Computed values

When amorphous Ge32Sb16Te21Se31 is calculated with r²SCAN+rVV10 (remark: a learned potential made the glass), the ε∞ is 15.2 and the static dielectric constant κ is 33.8.
We ran r²SCAN+rVV10 on amorphous Ga10Ge25Se65 (remark: a learned potential made the glass) and found that its ε∞ is 6.34 and its static dielectric constant κ is 9.40.
We ran r²SCAN+rVV10 on amorphous Si23As26Te51 (remark: a learned potential made the glass) and found that its ε∞ is 10.8 and its static dielectric constant κ is 14.5.
When amorphous Hf0.62Sr0.38O1.178N0.295 is calculated with r²SCAN+rVV10 (remark: a learned potential made the glass), the ε∞ is 4.21 and the static dielectric constant κ is 16.7.
When amorphous (HfO2)0.742(Ta2O5)0.138(Al2O3)0.119 is calculated with r²SCAN+rVV10 (remark: a learned potential made the glass), the ε∞ is 4.18 and the static dielectric constant κ is 17.9.
We ran r²SCAN+rVV10 on amorphous (TiO2)0.667(HfO2)0.258(Lu2O3)0.075 (remark: a learned potential made the glass) and found that its ε∞ is 5.14 and its static dielectric constant κ is 27.1.
We ran r²SCAN+rVV10 on amorphous Hf0.5Ba0.24Si0.18Zr0.08O1.237N0.349 (remark: a learned potential made the glass) and found that its ε∞ is 4.10 and its static dielectric constant κ is 15.7.
When amorphous Si50Al35Sr15 oxynitride with 11% N is calculated with r²SCAN+rVV10 (remark: a learned potential made the glass), the ε∞ is 2.61 and the static dielectric constant κ is 6.90.
When amorphous (In2O3)0.362(Ga2O3)0.213(ZnO)0.425 is calculated with r²SCAN+rVV10 (remark: a learned potential made the glass), the ε∞ is 4.22 and the static dielectric constant κ is 14.4.
When amorphous (HfO2)0.633(Lu2O3)0.19(La2O3)0.076(SiO2)0.101 is calculated with r²SCAN+rVV10 (remark: a learned potential made the glass), the ε∞ is 4.04 and the static dielectric constant κ is 17.7.
We ran r²SCAN+rVV10 on amorphous (ZrO2)0.701(La2O3)0.299 (remark: a learned potential made the glass) and found that its ε∞ is 4.42 and its static dielectric constant κ is 25.0.
We ran r²SCAN+rVV10 on amorphous (TiO2)0.444(ZrO2)0.386(Nb2O5)0.17 (remark: a learned potential made the glass) and found that its ε∞ is 4.94 and its static dielectric constant κ is 27.2.